DFT results

We ran r2SCAN on SrAg<sub>5</sub>Al<sub>7</sub> in Imm2, #44 (remark: metallic, and in good metals electrons carry most of the heat) and found that its bulk over shear modulus is 1.67, its longitudinal sound speed is 5.21 km/s, its transverse sound speed is 3.01 km/s, its mean sound speed is 3.34 km/s, its Debye temperature is 379 K and its minimum lattice thermal conductivity is 0.91 W/(m K).
When CaPd(CO<sub>3</sub>)<sub>2</sub> in R-3, #148 is calculated with r2SCAN, the bulk over shear modulus is 2.68, the longitudinal sound speed is 6.18 km/s, the transverse sound speed is 3.08 km/s, the mean sound speed is 3.46 km/s, the Debye temperature is 457 K and the minimum lattice thermal conductivity is 1.4 W/(m K).
When Rb<sub>3</sub>Mo<sub>2</sub>Cl<sub>9</sub> in P6<sub>3</sub>/mmc, #194 is calculated with r²SCAN+U+rVV10, the bulk over shear modulus is 2.45, the longitudinal sound speed is 2.87 km/s, the transverse sound speed is 1.48 km/s, the mean sound speed is 1.65 km/s, the Debye temperature is 164 K and the minimum lattice thermal conductivity is 0.36 W/(m K).
We ran r2SCAN on Sr<sub>2</sub>Cu<sub>3</sub>InSn<sub>4</sub> in P-4m2, #115 (remark: metallic, and in good metals electrons carry most of the heat) and found that its bulk over shear modulus is 2.32, its longitudinal sound speed is 3.76 km/s, its transverse sound speed is 1.97 km/s, its mean sound speed is 2.20 km/s, its Debye temperature is 229 K and its minimum lattice thermal conductivity is 0.52 W/(m K).
When CaFeCoAs2 in I-4m2 is calculated with r2SCAN (remark: metallic, and in good metals electrons carry most of the heat), the bulk over shear modulus is 2.11, the longitudinal sound speed is 4.22 km/s, the transverse sound speed is 2.27 km/s, the mean sound speed is 2.54 km/s, the Debye temperature is 290 K and the minimum lattice thermal conductivity is 0.72 W/(m K).
We ran r2SCAN on Ti<sub>2</sub>Rh<sub>5</sub>Sn in Pbam, #55 (remark: metallic, and in good metals electrons carry most of the heat) and found that its bulk over shear modulus is 2.01, its longitudinal sound speed is 5.91 km/s, its transverse sound speed is 3.23 km/s, its mean sound speed is 3.61 km/s, its Debye temperature is 438 K and its minimum lattice thermal conductivity is 1.1 W/(m K).
When Sr<sub>3</sub>Co<sub>4</sub>Ge<sub>4</sub> in I-43m, #217 is calculated with r2SCAN (remark: metallic, and in good metals electrons carry most of the heat), the bulk over shear modulus is 1.50, the longitudinal sound speed is 4.70 km/s, the transverse sound speed is 2.79 km/s, the mean sound speed is 3.09 km/s, the Debye temperature is 344 K and the minimum lattice thermal conductivity is 0.80 W/(m K).
We ran r2SCAN on G-phase Ta<sub>6</sub>Fe<sub>16</sub>Si<sub>7</sub> (remark: metallic, and in good metals electrons carry most of the heat) and found that its bulk over shear modulus is 1.98, its longitudinal sound speed is 5.70 km/s, its transverse sound speed is 3.13 km/s, its mean sound speed is 3.49 km/s, its Debye temperature is 447 K and its minimum lattice thermal conductivity is 1.2 W/(m K).
When Ba<sub>2</sub>Sr<sub>4</sub>As<sub>3</sub>O<sub>2</sub> in I4/mmm, #139 is calculated with r²SCAN+rVV10 (remark: metallic, and in good metals electrons carry most of the heat), the bulk over shear modulus is 2.03, the longitudinal sound speed is 4.05 km/s, the transverse sound speed is 2.21 km/s, the mean sound speed is 2.46 km/s, the Debye temperature is 241 K and the minimum lattice thermal conductivity is 0.51 W/(m K).
When Ti<sub>5</sub>NbN<sub>6</sub> in C2/m, #12 is calculated with r2SCAN (remark: metallic, and in good metals electrons carry most of the heat), the bulk over shear modulus is 1.57, the longitudinal sound speed is 9.68 km/s, the transverse sound speed is 5.68 km/s, the mean sound speed is 6.29 km/s, the Debye temperature is 879 K and the minimum lattice thermal conductivity is 2.6 W/(m K).
When Rh<sub>5</sub>IrPt<sub>4</sub> in P4/mmm, #123 is calculated with r2SCAN (remark: metallic, and in good metals electrons carry most of the heat), the bulk over shear modulus is 2.13, the longitudinal sound speed is 5.10 km/s, the transverse sound speed is 2.74 km/s, the mean sound speed is 3.06 km/s, the Debye temperature is 374 K and the minimum lattice thermal conductivity is 0.99 W/(m K).
When C<sub>14</sub>H<sub>9</sub>LaN<sub>2</sub>O<sub>10</sub> in P-1, #2 is calculated with r²SCAN+rVV10, the bulk over shear modulus is 2.09, the longitudinal sound speed is 4.63 km/s, the transverse sound speed is 2.50 km/s, the mean sound speed is 2.79 km/s, the Debye temperature is 390 K and the minimum lattice thermal conductivity is 1.2 W/(m K).
We ran r2SCAN on Tb<sub>3</sub>Au<sub>3</sub>Ga<sub>8</sub> in Immm, #71 (remark: metallic, and in good metals electrons carry most of the heat) and found that its bulk over shear modulus is 2.30, its longitudinal sound speed is 3.88 km/s, its transverse sound speed is 2.04 km/s, its mean sound speed is 2.28 km/s, its Debye temperature is 255 K and its minimum lattice thermal conductivity is 0.63 W/(m K).
We ran r2SCAN on ZrCoRuIn in F-43m, #216 and found that its bulk over shear modulus is 1.81, its longitudinal sound speed is 5.34 km/s, its transverse sound speed is 3.01 km/s, its mean sound speed is 3.35 km/s, its Debye temperature is 394 K and its minimum lattice thermal conductivity is 0.99 W/(m K).
We ran r2SCAN on MnRh<sub>2</sub>Zn in Fm-3m, #225 (remark: metallic, and in good metals electrons carry most of the heat) and found that its bulk over shear modulus is 2.24, its longitudinal sound speed is 5.46 km/s, its transverse sound speed is 2.89 km/s, its mean sound speed is 3.23 km/s, its Debye temperature is 403 K and its minimum lattice thermal conductivity is 1.1 W/(m K).
We ran r2SCAN on Mn<sub>3</sub>Co in I4/mmm, #139 (remark: metallic, and in good metals electrons carry most of the heat) and found that its bulk over shear modulus is 1.39, its longitudinal sound speed is 5.36 km/s, its transverse sound speed is 3.25 km/s, its mean sound speed is 3.59 km/s, its Debye temperature is 455 K and its minimum lattice thermal conductivity is 1.2 W/(m K).
We ran r2SCAN on CaLa2Ni6 in P6/mmm (remark: metallic, and in good metals electrons carry most of the heat) and found that its bulk over shear modulus is 2.73, its longitudinal sound speed is 4.47 km/s, its transverse sound speed is 2.22 km/s, its mean sound speed is 2.49 km/s, its Debye temperature is 280 K and its minimum lattice thermal conductivity is 0.71 W/(m K).
When Cs<sub>2</sub>V<sub>4</sub>O<sub>9</sub> in I-42d, #122 is calculated with r²SCAN+U, the bulk over shear modulus is 2.13, the longitudinal sound speed is 4.15 km/s, the transverse sound speed is 2.23 km/s, the mean sound speed is 2.49 km/s, the Debye temperature is 290 K and the minimum lattice thermal conductivity is 0.73 W/(m K).
When C<sub>28</sub>H<sub>18</sub>N<sub>4</sub>O<sub>8</sub>Zn<sub>2</sub> in P-1, #2 is calculated with r²SCAN+rVV10, the bulk over shear modulus is 3.27, the longitudinal sound speed is 3.98 km/s, the transverse sound speed is 1.85 km/s, the mean sound speed is 2.09 km/s, the Debye temperature is 288 K and the minimum lattice thermal conductivity is 0.92 W/(m K).
We ran r2SCAN on La<sub>4</sub>NiSn<sub>8</sub> in Pmm2, #25 (remark: metallic, and in good metals electrons carry most of the heat) and found that its bulk over shear modulus is 1.65, its longitudinal sound speed is 3.85 km/s, its transverse sound speed is 2.23 km/s, its mean sound speed is 2.48 km/s, its Debye temperature is 243 K and its minimum lattice thermal conductivity is 0.50 W/(m K).
We ran r2SCAN on Sr<sub>6</sub>V<sub>9</sub>O<sub>2</sub>S<sub>22</sub> in P-1, #2 and found that its bulk over shear modulus is 2.35, its longitudinal sound speed is 4.76 km/s, its transverse sound speed is 2.48 km/s, its mean sound speed is 2.77 km/s, its Debye temperature is 301 K and its minimum lattice thermal conductivity is 0.72 W/(m K).
We ran r2SCAN on Y<sub>2</sub>MgSi<sub>2</sub> in P4/mbm, #127 (remark: metallic, and in good metals electrons carry most of the heat) and found that its bulk over shear modulus is 1.25, its longitudinal sound speed is 6.52 km/s, its transverse sound speed is 4.06 km/s, its mean sound speed is 4.48 km/s, its Debye temperature is 477 K and its minimum lattice thermal conductivity is 1.0 W/(m K).
We ran r2SCAN on Y<sub>2</sub>ScRu<sub>2</sub> in Immm, #71 (remark: metallic, and in good metals electrons carry most of the heat) and found that its bulk over shear modulus is 3.11, its longitudinal sound speed is 4.57 km/s, its transverse sound speed is 2.17 km/s, its mean sound speed is 2.44 km/s, its Debye temperature is 262 K and its minimum lattice thermal conductivity is 0.64 W/(m K).
We ran r2SCAN on Ba<sub>3</sub>Pt<sub>2</sub>Zn<sub>2</sub> in Immm, #71 (remark: metallic, and in good metals electrons carry most of the heat) and found that its bulk over shear modulus is 2.64, its longitudinal sound speed is 2.77 km/s, its transverse sound speed is 1.39 km/s, its mean sound speed is 1.56 km/s, its Debye temperature is 151 K and its minimum lattice thermal conductivity is 0.33 W/(m K).
When La(BF<sub>4</sub>)<sub>3</sub> in P6<sub>3</sub>/m, #176 is calculated with r2SCAN, the bulk over shear modulus is 2.02, the longitudinal sound speed is 3.29 km/s, the transverse sound speed is 1.80 km/s, the mean sound speed is 2.01 km/s, the Debye temperature is 252 K and the minimum lattice thermal conductivity is 0.68 W/(m K).
When LaMg<sub>3</sub>Co in P2<sub>1</sub>/m, #11 is calculated with r2SCAN (remark: metallic, and in good metals electrons carry most of the heat), the bulk over shear modulus is 2.22, the longitudinal sound speed is 4.06 km/s, the transverse sound speed is 2.16 km/s, the mean sound speed is 2.41 km/s, the Debye temperature is 254 K and the minimum lattice thermal conductivity is 0.59 W/(m K).
We ran r2SCAN on LiPd<sub>2</sub>Tl in I4/mmm, #139 (remark: metallic, and in good metals electrons carry most of the heat) and found that its bulk over shear modulus is 2.88, its longitudinal sound speed is 3.78 km/s, its transverse sound speed is 1.84 km/s, its mean sound speed is 2.07 km/s, its Debye temperature is 244 K and its minimum lattice thermal conductivity is 0.65 W/(m K).
We ran r²SCAN+U on O'3-sodium manganese(III) oxide and found that its bulk over shear modulus is 1.50, its longitudinal sound speed is 6.85 km/s, its transverse sound speed is 4.07 km/s, its mean sound speed is 4.51 km/s, its Debye temperature is 607 K and its minimum lattice thermal conductivity is 1.7 W/(m K).
When VP5O15 in P21/m is calculated with r²SCAN+rVV10, the bulk over shear modulus is 1.75, the longitudinal sound speed is 4.32 km/s, the transverse sound speed is 2.46 km/s, the mean sound speed is 2.73 km/s, the Debye temperature is 341 K and the minimum lattice thermal conductivity is 0.90 W/(m K).
When CoSi in Pnma is calculated with r2SCAN, the bulk over shear modulus is 1.43, the longitudinal sound speed is 7.71 km/s, the transverse sound speed is 4.64 km/s, the mean sound speed is 5.13 km/s, the Debye temperature is 677 K and the minimum lattice thermal conductivity is 1.9 W/(m K). When CoSi (B20, P213) is measured, the Debye temperature is 625 K (from elastic constants).
We ran r²SCAN+rVV10 on C<sub>16</sub>H<sub>8</sub>S<sub>4</sub>Se<sub>4</sub> in P-1, #2 and found that its bulk over shear modulus is 1.94, its longitudinal sound speed is 2.95 km/s, its transverse sound speed is 1.63 km/s, its mean sound speed is 1.81 km/s, its Debye temperature is 221 K and its minimum lattice thermal conductivity is 0.58 W/(m K).
We ran r2SCAN on Na2Si3O7 in P21/c and found that its bulk over shear modulus is 1.85, its longitudinal sound speed is 6.25 km/s, its transverse sound speed is 3.50 km/s, its mean sound speed is 3.90 km/s, its Debye temperature is 488 K and its minimum lattice thermal conductivity is 1.3 W/(m K).